Simulation summary

Calculations on TlC2O2 in C2/m, no. 12 with r2SCAN+rVV10 yield a net spin moment of 0.00 μ_B/atom.
With DFT-r2SCAN, we obtain for AlGe2O5(OH) in Pnma a net spin moment of 0.00 μ_B/atom.